At the r2SCAN level, tetragonal strontium rhodium gallium germanide Sr2Rh4GaGe3 in No. 115 shows an interband part of Im ε(ω) at a photon energy of 3 eV of 8.0 and an interband part of Im ε(ω) at a photon energy of 5 eV of 4.7. According to PBEsol, L12 Fe3Pt (ε_biax = +2.4% in the (110) plane, all other strains zero) has a softest optical mode frequency at q = 0 (negative if unstable) of 123.3 cm-1. At the r2SCAN level, monoclinic MgPd4Sn intermetallic in No. 12 shows an interband part of Im ε(ω) at a photon energy of 3 eV of 8.4 and an interband part of Im ε(ω) at a photon energy of 5 eV of 5.3. At the r2SCAN level, monoclinic zirconium chromium cobalt carbide Zr2Cr4Co3C3 in No. 15 shows a C 2p orbital occupancy per atom of 3.2 and a carbon 2p band centre (filled states only, Fermi level at zero) of -4.58 eV. According to HSE06, Li2AmN2 in P-3m1 has a calculated band gap of 0.00 eV. At the r2SCAN+rVV10 level, orthorhombic Ag2O3(010) with an orthorhombic ScGe2(010) overlayer shows a shortest distance across the interface of 1.82 Å and an interface dipole barrier of -2.23 eV. At the HSE06 level, O-site N (NO) in tetragonal strontium titanium oxide (SrTiO3) in No. 99 (1b site (0.5, 0.5, 0.02)) (remark: By its imaginary polar vibration the perfect crystal would distort at 0 K, and these numbers are for the undistorted form) shows a (2+/3+) charge transition level above the VBM of 0.99 eV, a (2+/3+) charge transition level below the CBM of 2.37 eV, a (-/2+) charge transition level above the VBM of 1.51 eV and a (-/2+) charge transition level below the CBM of 1.85 eV. According to r2SCAN+U, monoclinic lithium strontium titanium fluoride LiSrTiF6 in No. 9 has an average net Bader charge per Li atom of 0.92 e, an average net Bader charge per Sr atom of 1.76 e, an average net Bader charge per Ti atom of 2.20 e and an average net Bader charge per F atom of -0.81 e. At the r2SCAN+rVV10 with HSE06 band edges level, Sb-site Sn (SnSb) in orthorhombic BiSbSe3 (at the chemical potential limit most favorable to the defect) (remark: further charges may be stable) shows an E_form at the VBM (q = +1) of -0.02 eV, an E_form at the VBM (q = 0) of 0.57 eV and an E_form at the VBM (q = -1) of 1.06 eV. At the r2SCAN+rVV10 level, Rb3Ce2AcS6 in C2/m shows an average net Bader charge per Rb atom of 0.80 e, an average net Bader charge per Ce atom of 1.89 e, an average net Bader charge per Ac atom of 2.06 e and an average net Bader charge per S atom of -1.37 e. According to r2SCAN with HSE06 band edges, Ga-site Er (ErGa) in Rh2O3(II)-type gallia (remark: further charges may be stable) has a luminescence band width at 300 K for capture of an electron by the defect with charge +1 of 0.72 eV. At the r2SCAN level, monoclinic ordered CuTe0.5S1.5(010) surface in No. 9 (outermost layer CuS, subsurface S, from the bulk band edges) shows a surface ionisation energy of 4.77 eV. According to r2SCAN, trigonal nickel aluminum oxide Ni3AlO6 in No. 164 has a formation enthalpy of -1.58 eV per atom. At the an optimally tuned hybrid (PBE-based) level, orthorhombic potassium lithium arsenide KLi2As in No. 59 shows a tuned fraction of short-range exact exchange of 34.9 % and a position variance ⟨r²⟩ − ⟨r⟩² of the tuning Wannier function of 3.32 Å². At the r2SCAN level, rhombohedral MgNi6Al8 intermetallic in No. 148 shows an average interband contribution to Im(ε) in the 800–2500 nm range of 19. At the HSE06 level, monoclinic copper gold fluoride CuAuF5 in No. 15 shows a calculated min. direct gap of 3.98 eV and a calculated electronic band gap E_g with SOC included of 3.92 eV. At the r2SCAN+U level, Cs2LiCeCl6 in Fm-3m shows an energy above the convex hull of 1 meV per atom and a crystallographic density D_x of 3.40 g/cm^3. At the r2SCAN level, orthorhombic holmium cobalt germanide Ho3Co2Ge3 in No. 63 shows a g(E_F) of 0.32 per eV per atom. At the r2SCAN level, FeRu3O8 in Immm shows a formation enthalpy of -1.27 eV per atom. According to r2SCAN, CrIrP in Pnma has a ρλ figure of merit along the worst transport axis of 928 ×10⁻¹⁶ Ω m². According to r2SCAN+U, cubic vanadium(II) phosphate (V3(PO4)2) in No. 212 has an atomic volume of 10.4 Å^3/atom. According to r2SCAN, LuRu2 in P63/mmc (remark: the magnetic order is undecided) has a magnetic moment per atom of 0.07 μB per atom. At the r2SCAN level, orthorhombic tungsten chromium phosphide WCrP2 in No. 26 shows an EFG V_zz (W) of 18.7 ×10²¹ V/m², an electric field gradient asymmetry η at the tungsten nucleus of 0.32, an EFG V_zz (Cr) of -2.69 ×10²¹ V/m², an electric field gradient asymmetry η at the chromium nucleus of 0.91, a magnitude of e²qQ/h at the Cr site of 9.76 MHz and a maximum chromium nuclear quadrupole resonance (NQR) frequency of 5.52 MHz. According to r2SCAN, tetragonal Fe4Ni15Ir intermetallic in No. 123 has a total DOS at the Fermi energy calculated with SOC of 0.78 per eV per atom and a binding energy per atom relative to free atoms (SOC included) of 4.76 eV per atom.